DFT results

tetragonal ordered ZnSe0.2Te0.8 in I-4m2, tetragonal, (100) surface, t_film = 6.4 Å by HSE06 => surface formation energy 0.31 J/m2